DFT results

compound, space group, method, result
CdIn15O24, P2/c, DFT-r2SCAN, cell volume (Z = 2) 1053 Å³; volume per atom 13.16 Å³
Sn2GeSi, P3m1, GFN1-xTB (tight binding), cell volume 110.6 Å³; number of formula units Z 1; volume per atom 27.65 Å³
CdGeN2, I-4m2, HISS, cell volume (8 atoms) 161.4 Å³; volume per atom 20.17 Å³
TiMo₄N₃, "I4/mmm, tetragonal", DFT (LDA), cell volume (Z = 2) 175.5 Å³
Mg5ZnSTe5, P3m1, DFT-PBEsol, cell volume (12 atoms) 365.5 Å³
WSnO4, Pnna, DFT-PBEsol, cell volume (24 atoms) 326.4 Å³
ZnBe3Te4, P-43m, HSEsol, cell volume (Z = 1) 186.9 Å³; volume per atom 23.36 Å³
Na₂CdSiS₂Se₂, "Fmm2, orthorhombic", DFT (LDA), cell volume 794.2 Å³; number of atoms in the cell 32
C₁₄H₁₈O₂, "P1̄, triclinic", r²SCAN+rVV10, cell volume (Z = 2) 528.4 Å³
La2ThB6C3, R-3m, DFT-r2SCAN, "cell volume (hexagonal axes, 36 atoms) 457.2 Å³; volume per atom 12.70 Å³"
Cs2TlBi, C2/c, DFT-PBE, cell volume (32 atoms) 1730 Å³; volume per atom 54.06 Å³
Hf₁₀ZrTiSn₄Ge₂, "Imm2, orthorhombic", vdW-DF2, cell volume 805.3 Å³; number of formula units Z 2
CaPd₃Ti₄O₁₂, "Im3̄, cubic", DFT-r2SCAN, cell volume (40 atoms) 420.8 Å³
SrHOI, "P6₃mc, hexagonal", optB88-vdW, cell volume 182.4 Å³; number of formula units Z 2
LuOsAl, "Pnma, orthorhombic", DFT-r2SCAN, cell volume (12 atoms) 218.8 Å³
V₅W₂Mo₄, "C2/m, monoclinic", DFT-r2SCAN, cell volume (22 atoms) 320.3 Å³